Calculated properties

| compound | symmetry | theory | result |
|---|---|---|---|
| ZrSe2 | P6_3mc, hexagonal | PET-OMAD-S+D3(BJ) (machine-learned potential) | conventional cell volume 137.5 Å³; number of formula units Z 2 |
| Mg3Ir2ZnSi2 | Cm, monoclinic | MACE-MPA-0 (machine-learned potential) | conventional cell volume 260.0 Å³; number of atoms in the cell 16 |
| CsAu3S2 | P-3m1, trigonal | MS1 | conventional cell volume (Z = 1) 191.6 Å³; volume per atom 31.94 Å³ |
| Zr4Ta4Se3S | I4mm | rVV10 | conventional cell volume 490.2 Å³; number of formula units Z 2 |
| SrHfB2C2 | P-3m1 | GGA-PBEsol | conventional cell volume 61.06 Å³; number of atoms in the cell 6 |
| MgCd2Zn2O5 | R3m | DFT-LDA | conventional cell volume (hexagonal axes) 394.2 Å³; number of formula units Z 3; volume per atom 13.14 Å³ |
| GaSi2O6 | P-1, triclinic | r2SCAN+rVV10 | conventional cell volume (18 atoms) 225.4 Å³ |
| MgGa5O8 | F-43m, cubic | GGA-PBEsol | conventional cell volume (56 atoms) 601.2 Å³ |
| Sr2LaTe3 | P-3m1, trigonal | GGA-PBEsol | conventional cell volume 207.3 Å³; number of atoms in the cell 6; volume per atom 34.55 Å³ |
| Ba6Sb3O2 | I4/mmm | r²SCAN | conventional cell volume (22 atoms) 792.7 Å³ |
| ZnTi6N4 | Cmcm, orthorhombic | r²SCAN | conventional cell volume 494.6 Å³; number of formula units Z 4 |
| HfGeN2 | P4/nmm | GGA-PBE | conventional cell volume 108.2 Å³; number of formula units Z 2 |
| Ti3Mn | Immm, orthorhombic | r2SCAN+rVV10 | conventional cell volume (8 atoms) 120.2 Å³ |
| wurtzite GaN | P6_3mc, hexagonal | DFT-LDA | conventional cell volume (Z = 2) 46.02 Å³ |
| ZrAs2O6F2 | P-3m1, trigonal | rev-vdW-DF2 | conventional cell volume (Z = 1) 165.8 Å³; volume per atom 15.07 Å³ |
| KCuInGaTe4 | I-4, tetragonal | PET-OMAD-S (machine-learned potential) | conventional cell volume (16 atoms) 533.0 Å³ |
| Hf2TiTaO8 | C2/m, monoclinic | GGA-PBEsol | conventional cell volume 283.4 Å³; number of formula units Z 2 |
| WAs | P63mc | GGA-PBEsol | conventional cell volume (4 atoms) 67.42 Å³; volume per atom 16.85 Å³ |
| Al3Ga2As5 | Imm2, orthorhombic | PET-OMAD-S (machine-learned potential) | conventional cell volume 457.0 Å³; number of formula units Z 2 |
| Hf6V2Ge | P1 | r²SCAN | conventional cell volume 1051 Å³; number of atoms in the cell 54 |
| (H3O)Cl | R3m, rhombohedral | r2SCAN+rVV10 | conventional cell volume (hexagonal axes, 15 atoms) 162.6 Å³ |
| Fe2Co3Al | C2/m, monoclinic | PET-OMat-S (machine-learned potential) | conventional cell volume 138.7 Å³; number of atoms in the cell 12; volume per atom 11.56 Å³ |
| Ga2V4O9 | C2/c, monoclinic | r2SCAN+U | conventional cell volume (Z = 4) 601.2 Å³ |
| Co3Ga | I4/mmm | GGA-PBEsol | conventional cell volume (Z = 2) 88.34 Å³ |